Simulation summary

## MnAg3 in I4/mmm
r2SCAN results
remark: not the ground state
cell volume: 271.9 Å³
number of formula units Z: 4
volume per atom: 16.99 Å³

## OsPdAs4 in Pc
r²SCAN+rVV10 results
cell volume: 214.2 Å³
number of atoms in the cell: 12